DFT results

HgMnBr5 (space group No. 2) / r²SCAN+U+rVV10 shifted to the HSE06 gap / long-wavelength index of refraction 2.43 / ε_inf 5.90 / index of refraction n for 589 nm light 2.14 / long-wavelength birefringence 0.290 / birefringence (λ = 589 nm) 0.465 / lowest photon energy with direct absorption coefficient α_dir ≥ 1 μm⁻¹ 1.35 eV
Nb5Mn4Fe (space group P4/mmm) / r²SCAN / unscreened plasma energy of the conduction electrons 3.99 eV / minimum unscreened ħω_p over polarizations 3.64 eV / position of the lowest plasmon resonance 11.16 eV / solar absorptance of an opaque sample 39 % / visible light transmittance of a 10 nm film 10 % / energy width ΔE of the hyperbolic window 0.00 eV